First-principles data

Compound & Space group & Theory & Result \\
\hline
H3SI & R3m & r²SCAN+rVV10 shifted to the HSE06 gap & ordinary refractive index at 589 nm 2.26; refractive index at 589 nm for light polarized along c 1.99 \\
Na$_{3}$PuV$_{2}$S$_{6}$ & C2/m & r²SCAN shifted to the HSE06 gap & n (E ∥ b, λ = 589 nm) 0.59; index of refraction along a at a wavelength of 589 nm 1.03; n(589 nm, E ⊥ ab) 2.22 \\